Computed values

1. hexagonal SrPd5(10-10)/tetragonal BaSrTi2O6(110) [perovskite (100)]: r2SCAN+rVV10 (remark: this method failed a lab check: work of separation) work of separation 1.54 J/m²
2. rhombohedral NiS(02-21)/orthorhombic KO(010): r2SCAN+rVV10 (remark: this method failed a lab check: work of separation) work of separation 0.59 J/m²
3. CoAl(110) deposited on MgF2(100): r2SCAN+rVV10 (remark: this method failed a lab check: a work of adhesion's change between two substrates) work of separation 0.34 J/m², work of adhesion (at most twice the metal's surface energy) 0.34 J/m², contact angle 151 degrees
4. Pm-3m LaMg(110) on F-43m ScAuSn(110): r2SCAN+rVV10 (remark: this method failed a lab check: work of separation) work of separation 2.18 J/m²
5. orthorhombic AuSn4(010)/cubic YPt3(100): r2SCAN+rVV10 work of separation 3.05 J/m², shortest distance across 2.65 Å
6. rutile-type RuO2(100)/cubic BaZrO3(100): r2SCAN+rVV10 (remark: this method failed a lab check: work of separation) work of separation 1.35 J/m²
7. I4/mmm ZrAl3(001) on Fm-3m Na2Se(111): r2SCAN+rVV10 (remark: this method failed a lab check: work of separation) work of separation 0.538 J/m²
8. face-centered cubic Ag(111)/orthorhombic Y3TaO7(110): r2SCAN+rVV10 (remark: this method failed a lab check: work of separation) work of separation 0.956 J/m²